Computed values

Within DFT (r2SCAN), W5Ir6Pt (Immm, #71) is found to have an ε′(633 nm) of -0.38 and an absorptive part ε_2 of the complex permittivity for 633 nm light of 38.
La5Sn2N2 (P4/mmm) was studied in r2SCAN+rVV10, where its ε′(633 nm) equals 9.8 and its absorptive part ε_2 of the complex permittivity for 633 nm light equals 14.